Calculated properties

r2SCAN meta-GGA run on YReC₂ in P6₃/mmc, No. 194 finished: total magnetic moment per formula unit = 0.00 μB
HSE06 hybrid DFT run on MnTe in Cmc21 finished: total magnetic moment per formula unit = 0.00 μB
HSE03 run on LaScRu₂O₆ in R3, No. 146 (remark: another spin order may be lower) finished: total magnetic moment per formula unit = 2.0 μB
r2SCAN meta-GGA run on yttrium niobate (YNbO₄) in P2/c, No. 13 finished: total magnetic moment per formula unit = 0.00 μB
r2SCAN meta-GGA run on beta-tricopper antimonide finished: total magnetic moment per formula unit = 0.00 μB
HSE06 hybrid DFT run on LiSrLaF₆ in P6̄, No. 174 finished: total magnetic moment per formula unit = 0.00 μB
GGA-PBE run on CsRh4P12 in Im-3 finished: total magnetic moment per formula unit = 0.00 μB
r2SCAN meta-GGA run on Pt₂HfAl in P6₃/mmc, No. 194 finished: total magnetic moment per formula unit = 0.00 μB
RPBE run on BaCuFeAs₂ in F222, No. 22 finished: total magnetic moment per formula unit = 0.00 μB
r2SCAN meta-GGA run on KSrFeO₃ in Cmce, No. 64 finished: total magnetic moment per formula unit = 0.00 μB
SCAN run on bismuth niobate (BiNbO₄) in C2, No. 5 finished: total magnetic moment per formula unit = 0.00 μB
SOGGA run on TlUF₆ in R3̄, No. 148 (remark: another spin order may be lower) finished: total magnetic moment per formula unit = 1.00 μB